DFT results

Task: estimate the r2SCAN result for C15 V<sub>2</sub>Ta [Fd-3m].
Answer: unscreened free-electron (Drude) plasma energy 3.32 eV, ħω of the lowest plasmon 21.02 eV, solar energy absorption of an opaque layer 38 %, luminous transmittance T<sub>lum</sub> for a 10 nm thin film 10 % and average interband contribution to Im(ε) in the 800–2500 nm range 38

Q: What does r2SCAN give for tetragonal PdNi<sub>6</sub>W [P4/mmm]?
A: The net magnetization is 0.00 μB per atom.